K₂P₄SnZn₃ (space group Cm); r²SCAN+rVV10; unit cell volume (Z = 2) 451.2 Å³